{"compound": "RbK2CeBr6 (rubidium potassium cerium bromide)", "space_group": "P2_1/c", "method": "r²SCAN+U", "E_hull [meV/atom]": 30, "density [g cm⁻³]": 3.33}
{"compound": "Li4Mn3Fe(BO3)4", "space_group": "P1", "method": "r²SCAN+U", "E_hull [meV/atom]": 3, "density [g cm⁻³]": 3.36}
{"compound": "LaGaSe2 (lanthanum gallium selenide)", "space_group": "P2_1/m", "method": "r²SCAN+rVV10", "E_hull [meV/atom]": 56, "cohesive energy (E_coh) [eV/atom]": 4.75, "density [g cm⁻³]": 6.18}
{"compound": "Na2MgZnF6", "space_group": "P21/c", "method": "r2SCAN", "E_hull [meV/atom]": 2, "cohesive energy (E_coh) [eV/atom]": 4.20, "density [g cm⁻³]": 3.66}
{"compound": "K2Ni(SeO4)2·6H2O", "space_group": "P2_1/c", "method": "r²SCAN+U", "E_hull [meV/atom]": 0.0, "density [g cm⁻³]": 2.60}
{"compound": "Tl2FeCl2F2", "space_group": "C2/m", "method": "r²SCAN+U+rVV10", "E_hull [meV/atom]": 23, "density [g cm⁻³]": 6.32, "energy of formation including the spin-orbit interaction [eV/atom]": -1.673}
{"compound": "K3CaPu2O9", "space_group": "Cm", "method": "r²SCAN+U", "E_hull [meV/atom]": 41, "density [g cm⁻³]": 5.66}
{"compound": "AgCdAsO4", "space_group": "Fdd2", "method": "r2SCAN", "E_hull [meV/atom]": 0.0, "cohesive energy (E_coh) [eV/atom]": 3.78, "density [g cm⁻³]": 6.25}
{"compound": "Ba(SeH)F", "space_group": "Amm2", "method": "r2SCAN", "E_hull [meV/atom]": 28, "cohesive energy (E_coh) [eV/atom]": 4.11, "density [g cm⁻³]": 4.57}
{"compound": "K3Er2YSe6", "space_group": "C2/m", "method": "r²SCAN+rVV10", "remark": "4f levels left out", "E_hull [meV/atom]": 0.0, "density [g cm⁻³]": 5.00}
{"compound": "Sr3TaP3O", "space_group": "Pnma", "method": "r²SCAN+rVV10", "E_hull [meV/atom]": 0.0, "cohesive energy (E_coh) [eV/atom]": 5.18, "density [g cm⁻³]": 4.40, "energy of formation including the spin-orbit interaction [eV/atom]": -1.718}
{"compound": "Cs2KFeCl6 (cesium potassium iron chloride)", "space_group": "Fm-3m", "method": "r²SCAN+U+rVV10", "E_hull [meV/atom]": 4, "density [g cm⁻³]": 3.17}